{"compound": "K₂Ba₃Ta₂Re₂O₁₃", "space_group": "Cmcm, no. 63", "method": "r2SCAN", "calculated energy gap [eV]": 0.41}
{"compound": "Y₂MoO₆", "space_group": "C2/c, no. 15", "method": "r2SCAN", "Vzz(Mo) [×10²¹ V/m²]": 8.97, "asymmetry parameter η of the Mo EFG tensor": 0.99, "abs(CQ) for Mo [MHz]": 4.77, "highest nuclear quadrupole resonance frequency of molybdenum [MHz]": 1.26}
{"compound": "MoReSi₂", "space_group": "P2₁, no. 4", "system": "(201) face", "method": "r2SCAN", "surface formation energy [J/m^2]": 2.50}
{"compound": "C₁₀H₁₅Cl₂CrO", "space_group": "P1̄, no. 2", "method": "r2SCAN+rVV10", "energy above the convex hull [meV per atom]": 129, "cohesive energy [eV/atom]": 4.49, "crystallographic density Dx [g/cm³]": 1.60}
{"compound": "WMo₃Se₂S₆", "space_group": "P3m1, no. 156", "method": "HSE06", "high-frequency relative permittivity": 11.4, "refractive index": 3.38, "birefringence": 1.419, "below-gap reflectance": 0.295, "electronic contribution to the polarizability [Å³ per formula unit]": 41.6}
{"compound": "ordered inverse spinel MgIn₂O₄", "space_group": "P4₁22, no. 91", "system": "(001) face, atoms: as cut, against: water", "method": "r2SCAN+rVV10", "surface semilocal ionization energy [eV]": 5.87, "E_vac − E_CBM (semilocal DFT) [eV]": 3.78}
{"compound": "Ba₃Zn₃Ga₂", "space_group": "Cmcm, no. 63", "method": "r2SCAN", "volume-specific absorption cross-section σ_abs/V of a small sphere in H₂O (400–700 nm) [μm²/μm³]": 19, "volume-specific absorption cross-section σ_abs/V of a small sphere in H₂O (700–1350 nm) [μm²/μm³]": 7.8}
{"compound": "zircon-type TbCrO₄", "method": "r2SCAN", "remark": "4f moments left out", "magnetic moment per atom [μB/atom]": 0.17}